- trigonal LaNiPuO6 [P-31c, no. 163]: r2SCAN+U total magnetic moment 0.00 μB per formula unit
- orthorhombic Li2Sr3B26 [Pbam, no. 55]: DFT-r2SCAN total magnetic moment 0.00 μB per formula unit
- tetragonal Rh2TlAs2 [P4/nmm, no. 129]: DFT-r2SCAN total magnetic moment 0.00 μB per formula unit
- triclinic Nd8Cr7RhO24 [P-1, no. 2]: r2SCAN+U (remark: 4f moments left out) total magnetic moment 3.00 μB per formula unit
- Sc3V2Si3 [P63/mcm]: DFT-r2SCAN total magnetic moment 0.00 μB per formula unit
- orthorhombic Ba3Ag4Bi4 [Immm, no. 71]: DFT-r2SCAN total magnetic moment 0.00 μB per formula unit
- monoclinic BaCrSe2F [P21/m, no. 11]: DFT-r2SCAN total magnetic moment 3.0 μB per formula unit
- Cr3GaC [Pm-3m]: DFT-r2SCAN total magnetic moment 7.38 μB per formula unit